Simulation summary

TaBiBa$_{2}$O$_{6}$ (P4/mmm, no. 123) was studied in TPSS, where its unit cell volume equals 160.2 Å³ and its number of formula units Z equals 1.
Ga$_{3}$AlIr$_{4}$ (Im$\bar{3}$m, no. 229) was studied in DFT (PBE), where its cell volume V equals 226.5 Å³ and its number of formula units Z equals 2.
ordered GeSb$_{0.5}$As$_{1.5}$ (Pbam, no. 55) was studied in r2SCAN+rVV10, where its unit cell volume equals 601.4 Å³, its number of atoms in the cell equals 24 and its volume per atom equals 25.06 Å³.
Within DFT (r2SCAN), NiGeTe (Pmn2$_{1}$, no. 31) is found to have a volume of the conventional unit cell (6 atoms) of 114.7 Å³ and a volume per atom of 19.11 Å³.
Within hybrid DFT (HSE06), W$_{2}$Cr$_{3}$ (C2/m, no. 12) is found to have a volume of the unit cell of 264.0 Å³ and a number of formula units Z of 4.
TiZrZn$_{2}$ (P4mm, no. 99) was studied in DFT (r2SCAN), where its cell volume equals 68.08 Å³, its number of formula units Z equals 1 and its volume per atom equals 17.02 Å³.
Within r2SCAN+U, GeVO$_{2}$ (C2/m, no. 12) is found to have a volume of the unit cell (Z = 2) of 96.88 Å³ and a volume per atom of 12.11 Å³.
NiW$_{2}$TiSi$_{4}$ (Pm, no. 6) was studied in PET-OMat-S (machine-learned potential) (remark: doubtful: it relaxed to a cell whose proportions differ from the given one's by over 8%), where its unit cell volume equals 110.9 Å³, its number of formula units Z equals 1 and its volume per atom equals 13.86 Å³.
Within rigid-ion Morse (force field), SnO$_{2}$ (tin(IV) oxide) (I4/mmm, no. 139) is found to have a cell volume of 723.6 Å³ and a number of formula units Z of 8.
Hf$_{2}$CN (I4$_{1}$/amd, no. 141) was studied in SevenNet-l3i5 (machine-learned potential), where its volume of the conventional unit cell (Z = 4) equals 194.0 Å³.
Within PET-MAD-S 1.6+D3(BJ) (machine-learned potential), FrICl2 (R-3m) is found to have a unit cell volume (hexagonal axes, Z = 3) of 413.1 Å³ and a volume per atom of 34.43 Å³.
Within DFT (r2SCAN), Mo$_{4}$HfC$_{5}$ (R$\bar{3}$m, no. 166) is found to have a volume of the unit cell (hexagonal axes, Z = 3) of 317.1 Å³.
Within PBE+D3(BJ), Al2AsSb (P-4m2) is found to have a unit-cell volume (4 atoms) of 103.4 Å³.
Within DFT (r2SCAN), Pd$_{4}$La$_{2}$Ge$_{3}$Sb (P$\bar{4}$m2, no. 115) is found to have a unit cell volume (Z = 1) of 203.9 Å³ and a volume per atom of 20.39 Å³.
MgCd2Zn3S6 (Pmm2) was studied in DFT (r2SCAN), where its cell volume (12 atoms) equals 262.8 Å³ and its volume per atom equals 21.90 Å³.
BiZnCu (Cmcm, no. 63) was studied in rVV10, where its volume of the conventional unit cell equals 252.8 Å³ and its number of formula units Z equals 4.